First-principles data

Within DFT (r2SCAN), Ba2AgSn (P2_1/m) is found to have a colour CIELAB (L*) of 70, a colour CIELAB (a*) of 0.00, a colour CIELAB (b*) of 2 and a colour CIELAB (C*) of 2.
Sc8AsTe4Se3 (R-3m) was studied in DFT (r2SCAN), where its colour CIELAB (L*) equals 59, its colour CIELAB (a*) equals 8, its colour CIELAB (b*) equals 5 and its colour CIELAB (C*) equals 9.
Y3MoB7 (Cmcm) was studied in DFT (r2SCAN), where its colour CIELAB (L*) equals 71, its colour CIELAB (a*) equals -1, its colour CIELAB (b*) equals 3 and its colour CIELAB (C*) equals 3.
Ca2YGa8 (Immm) was studied in DFT (r2SCAN), where its colour CIELAB (L*) equals 79, its colour CIELAB (a*) equals 1, its colour CIELAB (b*) equals 0.00 and its colour CIELAB (C*) equals 1.
Y2IrSn4 (Amm2) was studied in DFT (r2SCAN), where its colour CIELAB (L*) equals 77, its colour CIELAB (a*) equals 0.00, its colour CIELAB (b*) equals 0.00 and its colour CIELAB (C*) equals 0.00.
Within DFT (r2SCAN), SrLaGa2 (P2_1/m) is found to have a colour CIELAB (L*) of 76, a colour CIELAB (a*) of -2, a colour CIELAB (b*) of -3 and a colour CIELAB (C*) of 4.
Ca6MgAl (I4/mmm) was studied in DFT (r2SCAN), where its colour CIELAB (L*) equals 82, its colour CIELAB (a*) equals 5, its colour CIELAB (b*) equals 11 and its colour CIELAB (C*) equals 12.
Within DFT (r2SCAN), La2Pt3AuAl4 (P-4m2) is found to have a colour CIELAB (L*) of 79, a colour CIELAB (a*) of 4, a colour CIELAB (b*) of 4 and a colour CIELAB (C*) of 5.